Simulation summary

Compound; Symmetry; Functional; Free-carrier plasma energy without interband screening [eV]; Smallest principal Drude plasma energy ħω_p [eV]; Lowest-energy plasmon [eV]; Solar absorptance α_s (opaque) [%]; Visible light transmittance of a 10 nm film [%]; Hyperbolic spectral bandwidth Δ(ħω) [eV]
W5Mo3; P4/mmm; r²SCAN; 7.37; 7.20; 10.48; 37; 16; 0.00
monoclinic Ca2AuZnN; P2_1/m, no. 11; r²SCAN; 3.40; 1.62; 9.89; 55; 47; 0.24